{"compound": "Al₂SSe", "space_group": "P2/m", "method": "AM05", "conventional cell volume [Å³]": 200.7, "number of formula units Z": 2}
{"compound": "Ni4GeSi3", "space_group": "Pm", "method": "DFT (PBE)", "unit-cell volume [Å³]": 100.8, "number of formula units Z": 1}
{"compound": "NiSr₈Y", "space_group": "Cmcm", "method": "r2SCAN meta-GGA", "cell volume (Z = 4) [Å³]": 1935}
{"compound": "Al₂O₆SrZr", "space_group": "R32", "method": "rigid-ion Morse (force field)", "cell volume V (hexagonal axes, Z = 3) [Å³]": 311.9}